Ni6Ge2Si (P-62m) | MACE-MPA-0 (machine-learned potential) | E<sub>form</sub> -0.40 eV/atom
monoclinic HgV<sub>2</sub>O<sub>6</sub> (mercury(II) metavanadate) (No. 12) | r²SCAN+U | bulk modulus B 34 GPa
tetragonal CaRh<sub>2</sub>Sb<sub>2</sub> (No. 129) | r²SCAN | plasma frequency ω<sub>p</sub> 3.95 eV | Fermi velocity v<sub>F</sub> (rms) 5.00 ×10⁵ m/s | ρλ 16.5 ×10⁻¹⁶ Ω m² | lowest plasma frequency ω<sub>p</sub> 2.50 eV | largest intraband plasma frequency 4.50 eV | ρλ product along the best axis 12.3 ×10⁻¹⁶ Ω m²
FrAs4O6Cl (P6/mmm) | r²SCAN | band gap E<sub>g</sub> neglecting spin-orbit coupling (r2SCAN) 3.95 eV
monoclinic Na<sub>2</sub>Cu<sub>2</sub>ThS<sub>4</sub> (No. 12) | HSE | computed band gap 1.84 eV
Li2MnSiSe4 (Pmn21) | r²SCAN | mean atomic volume 23.4 Å³ per atom
rhombohedral Ga<sub>3</sub>Sn(BO<sub>3</sub>)<sub>4</sub> (No. 155) | r²SCAN | energy separation to the next valence band of the same spin 2.01 eV
In2Al2NSb3 (Pmm2) | PET-OMat-S (machine-learned potential) | Hill shear modulus 19.89 GPa | E<sub>Hill</sub> 52.63 GPa | Voigt-Reuss-Hill Poisson ratio ν<sub>VRH</sub> 0.323 | longitudinal sound velocity v<sub>l</sub> (polycrystalline) 3.823 km s⁻¹ | transverse wave speed c<sub>T</sub> in a polycrystalline solid 1.955 km s⁻¹ | Debye temperature derived from elastic moduli 218.9 K
tetragonal AgCuCdSnSe<sub>4</sub> (No. 82), n-type carriers | HSE06 + SOC | highest power factor normalised by the relaxation time at room temperature 1.1 ×10¹⁰ W/(m K² s) | highest power factor normalised by the relaxation time at 600 K 4.2 ×10¹⁰ W/(m K² s) | highest power factor normalised by the relaxation time at 900 K 11 ×10¹⁰ W/(m K² s)
rhombohedral SnTaV<sub>3</sub>O<sub>12</sub> (No. 161) | r²SCAN (remark: signs depend on the cell's orientation) | r33 Pockels coefficient 8.01 pm/V | r51 Pockels coefficient 4.63 pm/V | r13 Pockels coefficient 4.22 pm/V | r22 Pockels coefficient 0.78 pm/V
rhombohedral Tl<sub>3</sub>Pu<sub>3</sub>HfS<sub>8</sub> (No. 166) | r²SCAN+rVV10 | number of electrons in occupied 5d states per Hf atom 2.5 | number of electrons in occupied 3p states per S atom 4.5 | occupied S 3p band center relative to the valence band maximum -3.07 eV
tetragonal Ba<sub>4</sub>SnP<sub>4</sub> (No. 137), at 600 kelvin | r²SCAN+rVV10 | frequency below which phonons contribute 50% of κ<sub>L</sub> 28 cm^-1 | frequency below which phonons contribute 90% of κ<sub>L</sub> 67 cm^-1
rhombohedral Zr<sub>3</sub>O (No. 167) | r²SCAN | mean on-site interatomic force constant (IFC) for Zr 173 N/m | mean on-site interatomic force constant (IFC) for O 163 N/m
monoclinic Ba<sub>3</sub>Ga<sub>2</sub>Al<sub>4</sub> (No. 12) | r²SCAN | electric field gradient V<sub>zz</sub> at Ga -1.83 ×10²¹ V/m² | electric field gradient asymmetry η at the gallium nucleus 0.89 | magnitude of e²qQ/h at the Ga site 7.55 MHz | frequency of the uppermost Ga NQR line 4.25 MHz
tetragonal Mg<sub>2</sub>B<sub>24</sub>C (No. 118), (001) facet, terminated by 2 B over 10 B, from the bulk band edges | HSE | surface electron affinity (EA) 3.00 eV
triclinic C<sub>4</sub>H<sub>5</sub>N<sub>3</sub>Se (No. 2), at 1.5 GPa | PET-OMat-S+D3(BJ) (machine-learned potential) (remark: without LO-TO splitting) | maximum zone-center phonon frequency (no LO-TO splitting) 3140 cm^-1
triclinic MnGa<sub>2</sub>Se<sub>3</sub>S (No. 1) | r²SCAN | E<sub>hull</sub> 4 meV/atom | atomisation energy per atom 3.60 eV/atom | mass density 4.51 g cm⁻³
Ni3FeS4 (C2/m) | r²SCAN | maximum on-site magnetic moment 3.22 μ_B | μ_0M_s 0.20 T | min(E<sub>non</sub>-FM) − E<sub>FM</sub> -122 meV per magnetic atom
monoclinic Cu<sub>2</sub>In<sub>2</sub>TeS<sub>3</sub> (No. 5) | r²SCAN | band center of the strongest IR absorption 302 cm^-1 | intensity of the strongest infrared line 318 km/mol | total infrared intensity 1914 km/mol | highest polar LO phonon frequency 322 cm^-1
InMnAg2S4 (#82) | r²SCAN | magnitude of e²qQ/h at the In site 18.1 MHz | frequency of the uppermost In NQR line 3.01 MHz | electric field gradient V<sub>zz</sub> at S 4.98 ×10²¹ V/m² | electric field gradient asymmetry η at the sulfur nucleus 0.05 | magnitude of e²qQ/h at the S site 8.35 MHz | frequency of the uppermost S NQR line 4.18 MHz
Al<sub>0.0625</sub>Ga<sub>0.9375</sub>Sb–InAs heterointerface (substrate: GaSb(001)) | HSE06 + SOC | conduction band discontinuity ΔE<sub>c</sub> (positive if higher in InAs) -0.915 eV | valence band discontinuity ΔE<sub>v</sub> (positive if higher in Al<sub>0.0625</sub>Ga<sub>0.9375</sub>Sb) 0.538 eV | computed band gap of Al<sub>0.0625</sub>Ga<sub>0.9375</sub>Sb 0.640 eV | computed band gap of InAs 0.263 eV
monoclinic Ag<sub>2</sub>CdSnSe<sub>3</sub>S (No. 8), n-type carriers | r²SCAN + SOC (remark: The undoped crystal's own electrons and holes change the coefficient by 10 μV/K or more up to 10¹⁸ per cm³ at 600 K and up to 10¹⁹ at 900 K, and the second set's often at heavier doping and lower temperature too. Those values hang on the gap, and on giving electrons and holes the same relaxation time. r2SCAN usually makes a gap too narrow. HSE06 gives these bands a gap of 0.81 eV) | highest power factor normalised by the relaxation time at room temperature 0.95 ×10¹⁰ W/(m K² s) | highest power factor normalised by the relaxation time at 600 K 2.7 ×10¹⁰ W/(m K² s) | highest power factor normalised by the relaxation time at 900 K 5.5 ×10¹⁰ W/(m K² s)
triclinic Cu<sub>2</sub>C<sub>3</sub>S<sub>3</sub> (No. 2), (110) facet, terminated by a half layer of Cu over S | r²SCAN | surface relaxation Δz of the outer Cu atoms (relative to the slab center, outward positive) -1.29 Å
RhPdP (F-43m) | r²SCAN | unscreened Drude plasma frequency ħω_p 5.42 eV | ħω of the lowest plasmon 21.04 eV | −ε<sub>1</sub>/ε<sub>2</sub> at 633 nm 0.27 | solar absorptivity of the opaque material 43 % | luminous transmittance of a 10 nm thick film 34 % | mean interband ε″ (800–2500 nm) 22